At the DFT (r2SCAN) level, Y4RuAl (C2/c) shows an energy above hull of 53 meV/atom, a cohesive energy of 4.70 eV/atom, a states at Fermi level of 0.89 per eV per atom, an unenhanced Sommerfeld coefficient of 12.54 mJ/(mol K²) and a density of 4.98 g/cm³.
At the DFT (r2SCAN) level, Ga2CuS4 (P-42m) shows an energy above hull of 65 meV/atom, a cohesive energy of 3.69 eV/atom, a states at Fermi level of 0.47 per eV per atom, an unenhanced Sommerfeld coefficient of 7.70 mJ/(mol K²) and a density of 3.88 g/cm³.
At the r²SCAN+U level, cubic quadruple perovskite Mn7CaO12 shows an energy above hull of 0.0 meV/atom, a states at Fermi level of 0.12 per eV per atom, an unenhanced Sommerfeld coefficient of 5.8 mJ/(mol K²) and a density of 5.08 g/cm³.
At the DFT (r2SCAN) level, Zn6Mg2Sc (P6/mmm) shows an energy above hull of 60 meV/atom, a cohesive energy of 2.00 eV/atom, a states at Fermi level of 0.48 per eV per atom, an unenhanced Sommerfeld coefficient of 10.26 mJ/(mol K²) and a density of 5.37 g/cm³.